PBEsol gives FeCo2 (I4/mmm) a unit cell volume (6 atoms) of 63.97 Å³.
PBEsol predicts that PdAuIn4 (P4/mmm) has a unit cell volume of 133.5 Å³ and a number of atoms in the cell of 6.
r2SCAN predicts that FeNiB2 (Pmmn) has a unit cell volume of 63.68 Å³ and a number of formula units Z of 2.
r2SCAN gives LaNiRh (P-6m2) a unit cell volume of 60.72 Å³ and a number of atoms in the cell of 3.
r2SCAN gives CdSnSTe (R3m) a unit cell volume (hexagonal axes) of 317.9 Å³ and a number of atoms in the cell of 12.
PBE predicts that Ca2NbN3 (Cmc21) has a unit cell volume of 393.8 Å³, a number of atoms in the cell of 24 and a volume per atom of 16.41 Å³.
r2SCAN gives Fe4Sn2B (I4/mcm) a unit cell volume (Z = 4) of 401.2 Å³.
PET-OMAD-S (machine-learned potential) gives TiNbAlC (P63mc) a unit cell volume (Z = 2) of 111.3 Å³.
PET-MAD-S 1.6 (machine-learned potential) predicts that SnSi2Ge3 (I-4m2) has a unit cell volume (Z = 2) of 284.0 Å³.
LDA gives InFeSe2 (I4/mcm) (remark: doubtful) a unit cell volume (Z = 4) of 325.0 Å³.
r2SCAN+rVV10 predicts that CuAlSiTe4 (Pc) has a unit cell volume of 401.5 Å³ and a number of atoms in the cell of 14.
PBEsol gives rutile NbO2 (P42/mnm) a unit cell volume of 69.93 Å³ and a number of atoms in the cell of 6.